Calculated properties

W3Te4 (space group R-3, No. 148)
functional: SOGGA
remark: doubtful: it includes the strain energy of another functional's geometry
energy of formation: -0.01 eV/atom

Cd3Hg2SeTe4 (space group R3m, No. 160), -1.6% equibiaxial strain in (10-10)
functional: SevenNet-0 (machine-learned potential)
lowest optical phonon at the zone centre (negative if imaginary): 15.47 cm⁻¹

Ba3VSe5 (space group I4/mcm, No. 140)
functional: r2SCAN+rVV10
volume: 30.0 Å³/atom

P212121 KAs(010) on I4/mmm Bi2O2Se(112)
functional: r2SCAN+rVV10
work of separation: 0.63 J/m²
shortest distance across: 2.53 Å

CdTiSiO5 (space group C2/c, No. 15)
functional: the Bethe-Salpeter equation (on r2SCAN's bands)
binding energy of the lowest singlet exciton by the Bethe-Salpeter equation: 0.715 eV
height of the first bright exciton above the lowest singlet: 16 meV
separation of the lowest singlet from the first that isn't dark: 16 meV
total oscillator strength of the first bright exciton: 1.59 per nm³
best-polarised oscillator strength of the first bright exciton: 4.8 per nm³
height of the lowest singlet exciton above the lowest triplet: 167.7 meV

BiScS2 (space group P2/c, No. 13)
functional: r2SCAN+rVV10
mean interband ε2 from 800 to 2500 nm: 1.1

SrAl2GeO6 (space group C2/m, No. 12)
functional: r2SCAN
computed band gap: 4.94 eV

BaRhIrSn2 (space group P4/nmm)
functional: WC
density of states within about 0.4 eV of the Fermi level: 0.685 states/eV per atom

YZrBi (space group I4/mmm, No. 139)
functional: PBEsol
energy of formation: -0.65 eV/atom

La3AlO (space group Pm-3m, No. 221), cell parameters taken from La3SnO
functional: PBEsol
remark: doubtful
density of states within about 0.2 eV of the Fermi level: 0.630 states/eV per atom

La2Ni4AlP3 (space group P-4m2)
functional: r2SCAN
plasma frequency: 3.74 eV
rms Fermi velocity: 4.27 ×10⁵ m/s
resistivity times mean free path: 15.7 ×10⁻¹⁶ Ω m²
lowest plasma frequency: 2.93 eV
highest plasma frequency: 4.09 eV
resistivity times mean free path along best axis: 12.8 ×10⁻¹⁶ Ω m²

SiSeS (space group Ima2)
functional: r2SCAN+rVV10
vibrational free energy (50 K): 47 meV/atom
vibrational free energy (100 K): 43 meV/atom
vibrational free energy (200 K): 25 meV/atom
vibrational free energy (298 K): -1 meV/atom
vibrational free energy (600 K): -122 meV/atom
vibrational free energy (1000 K): -339 meV/atom